C16H6AuCuF10N2 (P1, triclinic) | r2SCAN+rVV10 | calculated band gap: 2.73 eV
Zn2Al (I4/mmm, tetragonal) | DFT-r2SCAN | net magnetization: 0.00 μB/atom